Task: estimate the DFT (r2SCAN) result for ZnGa5Bi (P4/mmm).
Answer: reflectance at 450 nm 85 %, reflectance at 550 nm 88 %, reflectance at 633 nm 88 % and reflectance at 650 nm 88 %

Q: What does DFT (r2SCAN) give for Zr₂CO (C2/c, No. 15)?
A: The reflectance at 450 nm is 43 %, the reflectance at 550 nm is 67 %, the reflectance at 633 nm is 73 % and the reflectance at 650 nm is 73 %.

Q: What does DFT (r2SCAN) give for La₂PdAg₂ (Amm2, No. 38)?
A: The reflectance at 450 nm is 39 %, the reflectance at 550 nm is 45 %, the reflectance at 633 nm is 54 % and the reflectance at 650 nm is 55 %.

Task: estimate the DFT (r2SCAN) result for WCoP (Pnma, No. 62).
Answer: reflectance at 450 nm 48 %, reflectance at 550 nm 54 %, reflectance at 633 nm 54 % and reflectance at 650 nm 54 %

Q: What does DFT (r2SCAN) give for ScZn₃ (Cmcm, No. 63)?
A: The reflectance at 450 nm is 51 %, the reflectance at 550 nm is 58 %, the reflectance at 633 nm is 63 % and the reflectance at 650 nm is 63 %.

Q: What does DFT (r2SCAN) give for HfNb₂Pd₅Pt₄ (I4/mmm, No. 139)?
A: The reflectance at 450 nm is 59 %, the reflectance at 550 nm is 52 %, the reflectance at 633 nm is 51 % and the reflectance at 650 nm is 51 %.

Q: What does DFT (r2SCAN) give for Pd₃CuZn₂ (P4/mmm, No. 123)?
A: The reflectance at 450 nm is 53 %, the reflectance at 550 nm is 57 %, the reflectance at 633 nm is 60 % and the reflectance at 650 nm is 61 %.

Task: estimate the DFT (r2SCAN) result for CaAgIn₆ (P4/mmm, No. 123).
Answer: reflectance at 450 nm 72 %, reflectance at 550 nm 70 %, reflectance at 633 nm 68 % and reflectance at 650 nm 69 %